Simulation summary

Formula; Space group; Functional; Remark; Result
GeC3F; P-3m1; DFT (r2SCAN); -; "unit cell volume 155.8 Å³; number of formula units Z 2"
Zr2N2S; P-3m1; hybrid DFT (HSE06); -; conventional cell volume (5 atoms) 72.10 Å³
AgNaTe; Cmme; PBEsol+D3(BJ); doubtful: it relaxed to a cell whose proportions differ from the given one's by over 8%; "unit-cell volume 332.6 Å³; number of formula units Z 4; volume per atom 27.72 Å³"
GaCuMg2S4; I-42m; PET-OMAD-S (machine-learned potential); -; "cell volume 324.9 Å³; number of atoms in the cell 16"
GaZnPd4Mn2; Cmmm; DFT-PBE; -; conventional cell volume (Z = 2) 235.5 Å³
alpha-carbon tetrafluoride; -; PET-OMAD-S+D3(BJ) (machine-learned potential); -; "volume of the conventional unit cell (20 atoms) 296.3 Å³; volume per atom 14.82 Å³"
SnZnAuCuSe4; I-4; DFT (r2SCAN); -; "volume of the unit cell 391.7 Å³; number of atoms in the cell 16; volume per atom 24.48 Å³"
AcSb; Fm-3m; r2SCAN+rVV10; -; unit cell volume (8 atoms) 310.6 Å³